Simulation summary

CsScCdBr₆ (space group P312, trigonal) | PBEsol (remark: doubtful) | average electron effective mass: 1.06 mₑ
C₃₂H₃₂N₂O₃ (space group C2, monoclinic) | r2SCAN+rVV10 | average electron effective mass: 20.00 mₑ
TiCrRuAl (space group F-43m) | r²SCAN | average electron effective mass: 0.88 mₑ
CsMnPuCl₆ (space group P312, trigonal) | r2SCAN+U+rVV10 | average electron effective mass: 40.00 mₑ
Cs₂AgRuCl₆ (space group P3̄m1, trigonal) | r2SCAN+rVV10 | average electron effective mass: 2.30 mₑ
CO₂ phase III | HSE06+D3 | average electron effective mass: 0.71 mₑ
La₅Rh₂O₁₂ (space group C2/m, monoclinic) | r²SCAN | average electron effective mass: 34.00 mₑ
KLuS₂ (space group P6₃/mmc, hexagonal) | r2SCAN+rVV10 | average electron effective mass: 0.54 mₑ
C₃H₂F₃N₃S (space group P2₁/c, monoclinic) | r2SCAN+rVV10 | average electron effective mass: 14.00 mₑ
CaPbGa₂O₅ (space group Cm, monoclinic) | WC | average electron effective mass: 0.34 mₑ
YHfNO₂ (space group I2₁2₁2₁, orthorhombic) | mBEEF | average electron effective mass: 0.59 mₑ
CdZn₂SeTe₂ (space group I4̄m2, tetragonal) | HSE06 | average electron effective mass: 0.11 mₑ